DFT results

When In2GaNaF6 (No. 166) is calculated with r2SCAN+SOC, the conventional cell volume (hexagonal axes, Z = 3) is 443.8 Å³.
We ran r2SCAN meta-GGA on Zn4Cd2S3Se3 (No. 156) and found that its volume of the conventional unit cell is 275.6 Å³ and its number of formula units Z is 1.
We ran r2SCAN meta-GGA on InRuCa3P4 (No. 31) and found that its unit cell volume (Z = 2) is 408.4 Å³.
When MgZnW2N4 (P-3m1) is calculated with r2SCAN meta-GGA, the volume of the unit cell is 79.28 Å³ and the number of formula units Z is 1.
When MnWO4 (I41md) is calculated with r2SCAN+U, the unit-cell volume (24 atoms) is 280.6 Å³.
We ran r2SCAN meta-GGA on PbInRh3Se2 (No. 166) and found that its cell volume (hexagonal axes) is 407.2 Å³ and its number of atoms in the cell is 21.
When TiYN2 (No. 62) is calculated with r2SCAN meta-GGA, the unit cell volume (16 atoms) is 192.6 Å³.
When SnIn5La6 (No. 71) is calculated with r2SCAN meta-GGA, the unit cell volume (Z = 2) is 742.3 Å³.
When In4GeS3 (No. 139) is calculated with r2SCAN meta-GGA, the unit-cell volume is 354.0 Å³, the number of atoms in the cell is 16 and the volume per atom is 22.13 Å³.
We ran r2SCAN meta-GGA on NaOH·3H2O (No. 8) and found that its unit cell volume is 200.6 Å³, its number of formula units Z is 2 and its volume per atom is 8.360 Å³.
We ran PET-OMat-S (machine-learned potential) on Cu2AgPt2 (No. 107) and found that its unit cell volume (10 atoms) is 144.7 Å³ and its volume per atom is 14.47 Å³.
When Al3BP4 (No. 160) is calculated with GFN1-xTB (tight binding), the unit cell volume (hexagonal axes) is 459.9 Å³ and the number of atoms in the cell is 24.
We ran r2SCAN+rVV10 on RhVS3 (P3m1) and found that its unit cell volume (Z = 1) is 80.80 Å³.
When Ni6TiP4 (No. 187) is calculated with rVV10, the conventional cell volume is 132.8 Å³ and the number of atoms in the cell is 11.
We ran r2SCAN+rVV10 on IrNiCoSi6 (No. 44) and found that its conventional cell volume is 241.7 Å³ and its number of atoms in the cell is 18.
When GaSrGeH (No. 156) is calculated with DFT (PBEsol), the volume of the conventional unit cell (Z = 1) is 76.65 Å³ and the volume per atom is 19.16 Å³.
We ran r2SCAN+rVV10 on Rh2InP2 (I4/mmm) and found that its conventional cell volume (Z = 2) is 191.8 Å³.
When RbFe3O5 (P-1) is calculated with r2SCAN meta-GGA, the unit cell volume is 223.0 Å³ and the number of formula units Z is 2.
We ran r2SCAN meta-GGA on Hg4MgS5 (No. 160) and found that its conventional cell volume (hexagonal axes) is 760.3 Å³ and its number of formula units Z is 3.
When CdN2H6Br2 (No. 63) is calculated with r2SCAN+rVV10, the unit cell volume is 583.4 Å³ and the number of formula units Z is 4.
When Zn3Mg2S5 (No. 119) is calculated with PET-OMAD-S (machine-learned potential), the volume of the unit cell is 410.1 Å³ and the number of formula units Z is 2.
When YTe2S (No. 63) is calculated with r2SCAN+rVV10, the conventional cell volume is 427.8 Å³ and the number of atoms in the cell is 16.
We ran DFT (PBEsol) on ordered In0.75Al0.25Sb (No. 10) and found that its unit cell volume is 211.7 Å³ and its number of atoms in the cell is 8.
We ran PET-OMat-S (machine-learned potential) on PdPt3Fe4 (No. 12) and found that its cell volume V is 207.3 Å³ and its number of formula units Z is 2.